Calculated properties

MgCdSi2As4 (I-4); r²SCAN+rVV10; shear modulus G 33 GPa; modulus of elasticity in tension 85 GPa
Ba3GeAs4 (Pnma); r²SCAN+rVV10; shear modulus G 23.6 GPa; modulus of elasticity in tension 58.6 GPa; Poisson ratio 0.24; density 5.39 g/cc; bulk modulus B 38.0 GPa; A^U 0.28
tetragonal Cu₃GeTe₄ (I4̄2m); r²SCAN+rVV10; shear modulus G 21.7 GPa; modulus of elasticity in tension 58.3 GPa; Poisson ratio 0.34; density 6.23 g/cc; bulk modulus B 61.4 GPa; A^U 0.78
cubic MgPtTe (F4̄3m); r²SCAN+rVV10; shear modulus G 30 GPa; modulus of elasticity in tension 82 GPa
Y4Rh2Au (R-3m); r2SCAN; shear modulus G 29.8 GPa; modulus of elasticity in tension 80.1 GPa; Poisson ratio 0.35; density 7.69 g/cc; bulk modulus B 87.1 GPa; A^U 1.2
tetragonal TbIr₄B₄ (P4₂/n); r2SCAN; shear modulus G 63.6 GPa; modulus of elasticity in tension 176 GPa; Poisson ratio 0.38; density 14.1 g/cc; bulk modulus B 249 GPa
tetragonal TbCr₂Si₂ (I4/mmm); r2SCAN; shear modulus G 71.2 GPa; modulus of elasticity in tension 173 GPa; Poisson ratio 0.22; density 6.23 g/cc; bulk modulus B 102 GPa; A^U 0.46
orthorhombic Ta₂Sb₂S₇ (Imm2); r²SCAN+rVV10; shear modulus G 22.0 GPa; modulus of elasticity in tension 51.1 GPa; Poisson ratio 0.16; density 4.92 g/cc; bulk modulus B 14.2 GPa; A^U 4.6
perovskite SrIrO₃; r2SCAN; shear modulus G 65 GPa
cubic Ti₄Ta₃Ni (Im3̄m); r2SCAN; shear modulus G 43 GPa; modulus of elasticity in tension 117 GPa
cubic Ba₄AsSe₃ (Pm3̄m); r²SCAN+rVV10; shear modulus G 20.5 GPa; modulus of elasticity in tension 52.4 GPa; Poisson ratio 0.28; density 4.93 g/cc; bulk modulus B 39.0 GPa; A^U 1.2
rhombohedral BiRuF₆ (R3̄); r2SCAN; shear modulus G 14.7 GPa; modulus of elasticity in tension 36.0 GPa; Poisson ratio 0.23; density 5.83 g/cc; bulk modulus B 19.3 GPa; A^U 6.7